Calculated properties

When Al2Ag4YGd5 in I4/mmm is calculated with DFT-PBEsol, the unit cell volume is 559.3 Å³ and the number of formula units Z is 2.

When In2CuNi in P-6m2 is calculated with DFT-PBEsol, the volume of the unit cell (4 atoms) is 65.96 Å³ and the volume per atom is 16.49 Å³.

We ran HSE06+D3 on BiCdO2F in P2_1/m and found that its unit cell volume is 165.0 Å³ and its number of formula units Z is 2.

When WMoP2O10 in P4mm is calculated with DFT-PBEsol, the volume of the unit cell is 160.2 Å³ and the number of formula units Z is 1.